crystal & symmetry & case & method & result \\
\hline
F-43m NbRuSb(110) on F-43m GaN(110) & - & - & r2SCAN+rVV10 & interface separation energy 2.22 J/m2; shortest film–substrate distance 2.15 Å; interface dipole -0.43 eV \\
Y2Ti2O5S2 & I4/mmm & - & r2SCAN meta-GGA & specific heat capacity at constant volume c_V (T = 298 K) 0.531 J g⁻¹ K⁻¹ \\
LiBa2GaO4 & P2_1/m, No. 11 & - & r2SCAN meta-GGA & ⟨V_Bader⟩(Li) 3.2 Å3; ⟨V_Bader⟩(Ba) 23.5 Å3; ⟨V_Bader⟩(Ga) 8.8 Å3; ⟨V_Bader⟩(O) 16.3 Å3 \\
CuGa2AsTe2 & I-4m2 & Te on As's site, in the growth that favours it most & r2SCAN+rVV10 with HSE06 band edges & energy of formation for net charge +1 with the electron chemical potential at the VBM 0.14 eV; energy of formation for net charge 0 with the electron chemical potential at the VBM 1.07 eV; energy of formation for net charge -1 with the electron chemical potential at the VBM 2.71 eV \\
Na2NiGa6Al20O41 & Cm, No. 8 & - & r2SCAN meta-GGA & formation energy per atom -2.92 eV/atom \\
MgInGaTe4 & I-4 & - & r2SCAN meta-GGA & maximum directional lattice thermal conductivity at room temperature from the Boltzmann transport equation with r2SCAN 3.91 W/m-K \\
Zn2P2S6 & P-1, No. 2 & - & r2SCAN+rVV10 & linear pressure coefficient of E_g -89.5 meV/GPa; theoretical change in band gap per unit volumetric strain 1.94 eV; theoretical V(∂E_g^dir/∂V) 2.01 eV; hydrostatic bulk modulus 21.7 GPa \\
Sr5Sn2P6 & Pbam & - & r2SCAN+rVV10 and r2SCAN & Fröhlich α (electrons) 0.539; binding energy of the electron polaron 17 meV; polaron effective mass m*_p (electron) 0.24 m0; Fröhlich polaron coupling constant for holes 1.04; hole-polaron binding energy E_b 32 meV \\
Nb2SnS3Se3 & P3m1, No. 156 & - & rVV10 & theoretical energy gap 0.00 eV \\
Mg4Ag2In5(001) & P2/m, No. 10 & terminated by a half-occupied layer of In, with MgIn beneath & r2SCAN meta-GGA & vertical relaxation of surface indium (negative towards the centre of the slab) -0.24 Å \\
Ag3CuF7 & Cm, No. 8 & - & r2SCAN meta-GGA & theoretical energy gap 0.00 eV \\
NiAl(110) bonded to fluorite-structured ThO2(111) & - & - & r2SCAN+rVV10 with HSE06 band edges & n-type barrier height 2.33 eV \\
LaYNiPt & Amm2 & - & r2SCAN meta-GGA & N(E_F) with SOC 0.69 per eV per atom; cohesion energy calculated with SO coupling 5.20 eV/atom \\
Hg(NO3)(OH) & P2_1/c, No. 14 & - & r2SCAN+rVV10 shifted to the HSE06 gap & refractive index at 589 nm at 9° to the c axis 1.73; refractive index n along [010] at λ = 589 nm 1.90; refractive index (589 nm, nearly ⊥ bc plane) 1.93 \\
RbIn2As2 & C2/m, No. 12 & - & DFT (PBEsol) & ρ(300 K) for 8 nm × 8 nm wire 34.8 μΩ·cm \\
CaGa2P2 & P63/mmc & - & G0W0@r2SCAN (with r2SCAN's spin-orbit coupling added) & theoretical minimum direct band gap (G0W0+SOC) 1.68 eV; theoretical energy of the minimum direct gap above E_g in G₀W₀ with SO coupling 0.66 eV \\